Simulation summary

Within DFT (r2SCAN), C1 N1 P1 Ti3 (space group P-3m1) is found to have an ε2 at 3 eV excluding the intraband (Drude) term of 11 and an ε2 at 5 eV excluding the intraband (Drude) term of 8.8.
Within r²SCAN+rVV10, a (0001)-oriented surface of F2 K1 O4 Y3 (space group P-3m1) is found to have a γ_surf of 0.71 J/m2.
Br5 Ca1 K2 Na1 (space group Cmc2_1) was studied in r²SCAN+rVV10, where its EFG tensor eigenvalue Vzz for Na equals -1.01 ×10²¹ V/m², its Na quadrupolar asymmetry parameter ηQ equals 0.82, its magnitude of the Na quadrupole coupling constant equals 2.54 MHz, its Na NQR frequency ν_NQR (highest line) equals 1.41 MHz, its EFG tensor eigenvalue Vzz for Ca equals 1.18 ×10²¹ V/m² and its Ca quadrupolar asymmetry parameter ηQ equals 0.92.
A neutral N antisite on the C site (next to 6 Nb) in C2 N5 Nb6 W1 (space group P1) (28-atom cell, from the pure elements) was studied in DFT-PBEsol, where its defect formation enthalpy ΔHf equals -2.11 eV.
Within r²SCAN+rVV10 with HSE06 band edges, F-43m CdTe(100) on P-4m2 HgCdTe2(001) [zincblende (100)] (remark: not checked against measurements) is found to have a VBO (CdTe relative to HgCdTe2) of -0.23 eV and a CBO (CdTe relative to HgCdTe2) of 0.63 eV.
Within DFT (r2SCAN), AlTi4S8 (space group F-43m) is found to have an aluminum 3p density of states at the Fermi energy per eV per aluminum atom of 0.026, a titanium 3d density of states at the Fermi energy per eV per titanium atom of 0.50 and a sulfur 3p density of states at the Fermi energy per eV per sulfur atom of 0.036.
Ag5Zn4Sn (space group P4/mmm) was studied in DFT (r2SCAN), where its average Bader charge of Ag equals -0.25 e, its average Bader charge of Zn equals 0.30 e and its average Bader charge of Sn equals 0.06 e.
Within DFT (r2SCAN), Au5 Si1 (space group Cm) is found to have an optical absorption per unit volume of a small spherical particle in water between 400 and 700 nm of 19 μm²/μm³ and an optical absorption per unit volume of a small spherical particle in water between 700 and 1350 nm of 3.5 μm²/μm³.